Calculated properties

With HSE06 hybrid DFT, we obtain for the tetragonal Ca₂GeB₂O₇ (201) surface (P4̄2₁m) (O termination above O, O and B, from the bulk band edges) a surface ionization energy of 7.6 eV.
Calculations on the (100) surface of Cd4HgS3Se2 (Imm2) (8.4 Å film) with DFT (PBEsol) yield a surface ionization energy of 5.8 eV.
With r2SCAN+rVV10, we obtain for the (001) surface of Mg5TeSe4 (I-4m2) (ending in half a plane of Te over Mg, from the bulk band edges) a surface ionization energy of 7.2 eV.
With r2SCAN meta-GGA, we obtain for a thin (101)-oriented layer of CaCl₂ (about 14 Å thick, with F for the outermost Cl) an ionization potential of 6.2 eV.
Calculations on the orthorhombic LaPS (001) surface (Pnma) (S termination above S and La, from the bulk band edges) with r2SCAN meta-GGA yield a surface ionization energy of 5.1 eV.
With r2SCAN meta-GGA, we obtain for the triclinic SrGa₂(P₂O₇)₂ (112) surface (P1̄) (O termination above half a plane of O and O, from the bulk band edges) a surface ionization energy of 9.1 eV.
Calculations on the monoclinic Ba₂SiO₂S₂ (010) surface (P2₁/m) (12.1 Å film) with HSE06 hybrid DFT yield a surface ionization energy of 6.0 eV.
Calculations on the monoclinic Cu₂ZnSiSeS₃ (110) surface (Cm) (half a plane of Zn termination above S, from the bulk band edges) with r2SCAN meta-GGA yield a surface ionization energy of 5.3 eV.
Calculations on the tetragonal SrPb₄Te₅ (001) surface (I4/m) with r2SCAN+rVV10 yield a surface ionization energy of 4.8 eV.
Calculations on the perovskite LaTmO₃ (100) surface (2 O termination above LaO, from the bulk band edges) with HSE06 hybrid DFT (remark: 4f levels left out) yield a surface ionization energy of 6.6 eV.
With r2SCAN+rVV10, we obtain for the orthorhombic CsGa₅Sb₆ (010) surface (Pnn2) a surface ionization energy of 1.8 eV.
Calculations on the cubic BeAl₂O₄ (100) surface (Fd3̄m) with r2SCAN meta-GGA yield a surface ionization energy of 6.5 eV.
With HSE06 hybrid DFT, we obtain for the orthorhombic ordered Sn₀.₅Ge₀.₅Se (010) surface (Pmc2₁) (Sn termination above 2 Se, from the bulk band edges) a surface ionization energy of 4.6 eV.
Calculations on the monoclinic CaAl₂O₄ (010) surface (P2₁/m) with r2SCAN+rVV10 yield a surface ionization energy of 5.6 eV.
With EV93, we obtain for the orthorhombic Pb₄SnS₃Se₂ (100) surface (Imm2) (8.4 Å film) a surface ionization energy of 4.2 eV.
With HSE06 hybrid DFT, we obtain for the (100) surface of MgGe2O5 (C2/c) (ending in O over O and MgGe2O, from the bulk band edges) a surface ionization energy of 8.4 eV.